Simulation summary

compound, space group, functional, remark, result
tungsten digermanide (WGe₂), Fmmm, r2SCAN+SOC, -, cell volume (Z = 4) 180.8 Å³; volume per atom 15.06 Å³
Ge₃ZrO₈, P4̄m2, r²SCAN, -, cell volume (Z = 1) 123.6 Å³
ScPb2BiO6, Amm2, GGA-PBE, -, cell volume (Z = 2) 303.5 Å³
InBi₂, P6/mmm, r2SCAN+rVV10, -, cell volume 91.47 Å³; number of formula units Z 1
ScCuSnS₃, Cmc2₁, r2SCAN+rVV10, -, cell volume 477.7 Å³; number of atoms in the cell 24
TaAl₂, Fm3̄m, PET-OMat-S (machine-learned potential), -, cell volume 247.2 Å³; number of formula units Z 4
Ta₃HfO₈, Cmmm, MACE-MPA-0 (machine-learned potential), -, cell volume (24 atoms) 253.2 Å³
Zn₃CoS₄, I4̄2m, r²SCAN, -, cell volume (Z = 2) 309.0 Å³
Sr₆TeO₆F₆, R3̄, r²SCAN, -, cell volume (hexagonal axes) 920.5 Å³; number of atoms in the cell 57; volume per atom 16.15 Å³
Nb3Se2Te4, P3m1, rVV10, -, cell volume (Z = 1) 241.7 Å³; volume per atom 26.85 Å³
TiP₂S₆, P4₂/m, r²SCAN, -, cell volume (Z = 2) 421.0 Å³
HfZrSn₂Te₈, I4̄m2, MACE-MPA-0 (machine-learned potential), -, cell volume 854.0 Å³; number of formula units Z 2
MoNi, P4/mmm, GGA-PBE, -, cell volume (Z = 1) 26.40 Å³
magnesium metasilicate post-perovskite, -, rSCAN, -, cell volume (20 atoms) 161.2 Å³
In₂Al₃P₂As₃, C2, HSE, -, cell volume 476.6 Å³; number of formula units Z 2
Ra2SrHf2O7, I4/mmm, HSE, -, cell volume 384.4 Å³; number of atoms in the cell 24
AgAl, P4mm, EAM (force field), -, cell volume (8 atoms) 133.7 Å³
SnPN₃, Amm2, PBE+D3(BJ), -, cell volume 138.0 Å³; number of atoms in the cell 10; volume per atom 13.80 Å³
TaPd2Cu, I4/mmm, r²SCAN, -, cell volume (Z = 2) 116.1 Å³
ZrTaC2, P4/mmm, GGA-PBE, -, cell volume (Z = 1) 48.03 Å³
lead tetrafluoride (PbF₄), I4̄3m, r2SCAN+D3(BJ), doubtful: two programs disagree under rev-vdW-DF2, cell volume 136.8 Å³; number of formula units Z 2
KNaPb₂O₃, P222₁, r²SCAN, -, cell volume (28 atoms) 540.1 Å³
K₂NaGaP₂, Ibam, vdW-DF3-opt2, -, cell volume (24 atoms) 599.0 Å³
chalcopyrite CdSnAs2, I-42d, GGA-PBEsol, -, cell volume 448.3 Å³; number of atoms in the cell 16
Co₂NiAl₃, P3m1, GGA-PBEsol, -, cell volume (6 atoms) 76.56 Å³; volume per atom 12.76 Å³
InTi2Mo, P4/mmm, GGA-PBEsol, -, cell volume (4 atoms) 67.70 Å³; volume per atom 16.93 Å³
ScLiF4, R-3m, GGA-PBE, -, "cell volume (hexagonal axes, Z = 3) 207.0 Å³; volume per atom 11.50 Å³"
NiRh₇Pd₂, C2, MACE-MPA-0 (machine-learned potential), -, cell volume (Z = 2) 282.8 Å³
WMoO₆, Pmma, PET-OMat-S (machine-learned potential), -, cell volume 229.1 Å³; number of formula units Z 2
NbNi₄Ag, F4̄3m, r²SCAN, -, cell volume 299.3 Å³; number of atoms in the cell 24
TaRu₅Al₄, P4/mmm, MS0, -, cell volume (10 atoms) 137.7 Å³
Ta₂Sn₃S₆Se₄, P3m1, rev-vdW-DF2, -, cell volume (Z = 1) 339.3 Å³